Computed values

Compound	Symmetry	System	Method	Result
YV0.5Cr0.5O3	Pnma	random alloy	r²SCAN+U	mean absolute spin magnetic moment within Cr atomic spheres 2.38 μB; mean absolute spin magnetic moment within V atomic spheres 1.47 μB
Ga₀.₇₆₇Mn₀.₂₃₃Ni	No. 221	randomly mixed alloy	r²SCAN	mean absolute spin magnetic moment within Mn atomic spheres 3.75 μB; mean absolute spin magnetic moment within Ni atomic spheres 0.23 μB
Cr₁.₅V₁.₅S₄	No. 12	randomly mixed alloy	r²SCAN	mean absolute spin magnetic moment within Cr atomic spheres 2.62 μB; mean absolute spin magnetic moment within V atomic spheres 1.89 μB
Co₀.₅Mn₀.₅B	No. 62	randomly mixed alloy	r²SCAN	mean absolute spin magnetic moment within Co atomic spheres 0.46 μB; mean absolute spin magnetic moment within Mn atomic spheres 2.06 μB; mean absolute spin magnetic moment within B atomic spheres 0.06 μB
Sr₂Mo₀.₂₅Fe₀.₇₅O₄	No. 71	randomly mixed alloy	r²SCAN+U	mean absolute spin magnetic moment within Fe atomic spheres 3.72 μB; mean absolute spin magnetic moment within O atomic spheres 0.05 μB
Cu₀.₂₅Ni₀.₇₅O	No. 225	randomly mixed alloy	r²SCAN+U	mean absolute spin magnetic moment within Ni atomic spheres 1.65 μB; mean absolute spin magnetic moment within Cu atomic spheres 0.60 μB